DFT results

Rb4ZnSb2 (R-3m); r2SCAN+rVV10; Rb-projected mean phonon frequency: 61 cm^-1; Zn-projected mean phonon frequency: 131 cm^-1; Sb-projected mean phonon frequency: 82 cm^-1
BiScO3 (R3c); r2SCAN meta-GGA; Bi-projected mean phonon frequency: 97 cm^-1; Sc-projected mean phonon frequency: 287 cm^-1; O-projected mean phonon frequency: 375 cm^-1
Ag2GeTeO6 (R3); r2SCAN meta-GGA; Ag-projected mean phonon frequency: 80 cm^-1; Ge-projected mean phonon frequency: 272 cm^-1; Te-projected mean phonon frequency: 250 cm^-1; O-projected mean phonon frequency: 463 cm^-1
CsMgPO4 (P21/c); r2SCAN meta-GGA; Cs-projected mean phonon frequency: 56 cm^-1; Mg-projected mean phonon frequency: 374 cm^-1; P-projected mean phonon frequency: 647 cm^-1; O-projected mean phonon frequency: 485 cm^-1
Ba3Bi2 (P-3m1); r2SCAN+rVV10; Ba-projected mean phonon frequency: 69 cm^-1; Bi-projected mean phonon frequency: 63 cm^-1
LiAuF4 (C2/c); r2SCAN meta-GGA; Li-projected mean phonon frequency: 341 cm^-1; Au-projected mean phonon frequency: 145 cm^-1; F-projected mean phonon frequency: 318 cm^-1
Cu2ZnSiTe3S (Cm); r2SCAN meta-GGA; Cu-projected mean phonon frequency: 124 cm^-1; Zn-projected mean phonon frequency: 130 cm^-1; Si-projected mean phonon frequency: 320 cm^-1; Te-projected mean phonon frequency: 120 cm^-1; S-projected mean phonon frequency: 261 cm^-1
β-SiB3; r2SCAN meta-GGA; Si-projected mean phonon frequency: 346 cm^-1; B-projected mean phonon frequency: 701 cm^-1
TlGaSe2 (I4/mcm); r2SCAN+rVV10; Tl-projected mean phonon frequency: 42 cm^-1; Ga-projected mean phonon frequency: 172 cm^-1; Se-projected mean phonon frequency: 135 cm^-1
SrBi3CuS6 (Pmc21); r2SCAN meta-GGA; Sr-projected mean phonon frequency: 109 cm^-1; Bi-projected mean phonon frequency: 72 cm^-1; Cu-projected mean phonon frequency: 102 cm^-1; S-projected mean phonon frequency: 210 cm^-1
NdPdBi (F-43m); r2SCAN+rVV10; Nd-projected mean phonon frequency: 117 cm^-1; Pd-projected mean phonon frequency: 108 cm^-1; Bi-projected mean phonon frequency: 92 cm^-1
ZnIrF6 (R-3); r2SCAN meta-GGA; Zn-projected mean phonon frequency: 180 cm^-1; Ir-projected mean phonon frequency: 194 cm^-1; F-projected mean phonon frequency: 309 cm^-1
Ca4OCl6 (P63mc); r2SCAN meta-GGA; Ca-projected mean phonon frequency: 175 cm^-1; O-projected mean phonon frequency: 386 cm^-1; Cl-projected mean phonon frequency: 157 cm^-1
Cu2ZnSnSe3S (Cm); r2SCAN meta-GGA; arithmetic mean of the phonon frequencies: 155 cm^-1; Debye temperature from the mean phonon frequency: 298 K; largest gap in the vibrational density of states (VDOS): 45 cm^-1; ZPVE: 28.9 meV atom⁻¹; specific heat c_v at 298 K: 0.325 J/(g K)
CuUO4 (P21/c); r2SCAN meta-GGA; Cu-projected mean phonon frequency: 203 cm^-1; U-projected mean phonon frequency: 156 cm^-1; O-projected mean phonon frequency: 385 cm^-1
Sr2BN2I (P21/m); r2SCAN meta-GGA; Sr-projected mean phonon frequency: 122 cm^-1; B-projected mean phonon frequency: 763 cm^-1; N-projected mean phonon frequency: 511 cm^-1; I-projected mean phonon frequency: 64 cm^-1